Ho2InGe2 in P4/mbm
functional: a learned potential, quasi-harmonic to first order, at constant pressure, on a structure that the potential relaxed and DFT didn't
Cp at 300 K (MLIP): 124.0 J/(mol K)